## Ba2LaTi2O7 in I4/mmm
r²SCAN+U results
E_form: -3.41 eV per atom

## YRh2PdGa4 in R-3m, neutral Ga-on-Pd antisite, 32-atom simulation cell
HSE06 results
DOS within ~0.4 eV of EF: 0.353 states/eV per atom

## V2MoS6 in P3m1
r²SCAN+rVV10 results
atomic volume: 17.7 Å³ per atom

## CaAs2O6 in P-31m
PBE0 results
εs: 9.4

## Fr2NaCmI6 in Fm-3m
HSE06 results
calculated minimum direct energy gap: 4.16 eV
calculated energy gap including spin-orbit interaction: 3.71 eV

## melt-quenched amorphous As0.08Se0.87S0.05
r²SCAN+rVV10 results
remark: a learned potential made the glass
density: 4.13 g/cc

## MgLaIrGe2 in F222, F222-ordered
PBEsol results
atomic volume: 19.5 Å³ per atom

## I4/mcm Fe2B(001) on Fd-3m YNi2(100)
r²SCAN+rVV10 results
separation work: 4.34 J/m2
d_min (film–substrate): 1.97 angstrom
work function of Fe2B minus that of YNi2: 1.43 eV